La4Pd3Zn in Pmm2 / r2SCAN / electric field gradient (EFG) V_zz at zinc nuclei: 3.43 ×10²¹ V/m² / η_Q(Zn): 0.04 / size of the Zn NMR quadrupolar coupling C_Q: 10.1 MHz / maximum zinc nuclear quadrupole resonance (NQR) frequency: 3.04 MHz